Calculated properties

crystal	space group	method	bulk modulus [GPa]	measured
PbLi₄O₄	Cmcm, orthorhombic	DFT-r2SCAN	74	-
half-Heusler PdZrGe	-	MACE-MPA-0+D3(BJ) (machine-learned potential)	149	-
RuNbLa	P4/nmm, tetragonal	DFT-r2SCAN	94	-
InRu₃V₂	P4/mmm, tetragonal	DFT-r2SCAN	210	-
Mo₄W	C2/m, monoclinic	DFT-r2SCAN	282	-
In₂Rh₄Ba₃	C2/m, monoclinic	DFT-r2SCAN	60	-
AlY₂Ge₆	C2/m, monoclinic	DFT-r2SCAN	82	-
KTaO3	R-3	DFT-r2SCAN	84	KTaO3 (cubic perovskite, Pm-3m): bulk modulus 235 GPa (adiabatic)
VSe₂I₂	C2/m, monoclinic	r2SCAN+D4	18	-
ZrUCsTe₅	Pmma, orthorhombic	r2SCAN+rVV10	25	-
Co₆Y₁₂Te	Im-3, cubic	DFT-r2SCAN	52	-
In₂SrP₂	P2₁/m, monoclinic	r2SCAN+rVV10	49	-
Rb2AgI3	Pnma	r2SCAN+rVV10	15	-
scheelite GdLiF₄	-	AM05	76	bulk modulus 76 GPa (Birch-Murnaghan fit)
TiBaF₆	Fm-3m, cubic	DFT-r2SCAN	44	-
GaFeMgO₄	Imma, orthorhombic	r2SCAN+U	179	-